Calculated properties

We ran r2SCAN+U on AcNbVO6 (C2) and found that its computed band gap is 1.41 eV.

We ran hybrid DFT (HSE06) on InSr₃P₃ (#62) and found that its energy of formation is -1.07 eV per atom.

We ran r2SCAN+rVV10 on Sn₄SeS₃ (#6) (300 K) and found that its lattice thermal conductivity within one 100 nm grain (a) is 1.1 W/(m K), its lattice thermal conductivity within one 100 nm grain (b) is 2.6 W/(m K) and its lattice thermal conductivity within one 100 nm grain (c) is 0.69 W/(m K).

When Ga₄Ag₂Ca₃ (#12) is calculated with DFT (r2SCAN), the states at the Fermi level is 0.38 per eV per atom.

When the (01-15) surface of delafossite CuRhO2 (R-3m) (ending in half a plane of RhO2 over Cu, from the bulk band edges) is calculated with DFT (r2SCAN), the surface ionization energy is 5.38 eV.

We ran DFT (r2SCAN) on CoTi2WN5 (Pmn21) and found that its net moment is 0.00 μB per atom.

We ran DFT (PBEsol) on Bi₂Au₄LaBa₉ (#12) (pair in the middle configuration) and found that its computed gap between filled and empty levels is 0.000 eV.

When Sc₄SrS₆ (#63) is calculated with DFT (r2SCAN) (remark: metallic, and in good metals electrons carry most of the heat), the bulk over shear modulus is 1.68, the longitudinal sound speed is 6.45 km/s, the transverse sound speed is 3.72 km/s, the mean sound speed is 4.13 km/s, the Debye temperature is 451 K and the minimum lattice thermal conductivity is 1.0 W/(m K).